DFT results

| compound | symmetry | functional | remark | result |
|---|---|---|---|---|
| tetragonal ScMgZrTi | P4mm | r2SCAN meta-GGA | - | EFG V_zz (Ti) -0.01 ×10²¹ V/m² |
| monoclinic LaNb₇O₁₂ | P2₁/c | r2SCAN + spin-orbit coupling | The undoped crystal's own electrons and holes change the coefficient by 10 μV/K or more up to 10¹⁹ per cm³ at 600 K and up to 10²⁰ at 900 K, and the second set's often at heavier doping and lower temperature too. Those values hang on the gap, and on giving electrons and holes the same relaxation time. r2SCAN usually makes a gap too narrow. In the DFT code and without spin-orbit coupling, HSE06 gives these bands a gap of 1.21 eV | undoped Seebeck coefficient along the third-best conducting direction at room temperature -85 uV/K; undoped Seebeck coefficient along the third-best conducting direction at 600 K -231 uV/K; undoped Seebeck coefficient along the third-best conducting direction at 900 K -174 uV/K |